Computed values

compound, symmetry, theory, remark, net magnetic moment [μB per formula unit]
Al4Fe5Si, P4/mmm, HISS, "doubtful: the run may have ended in a false, metastable or unconverged electronic or spin state", 3.15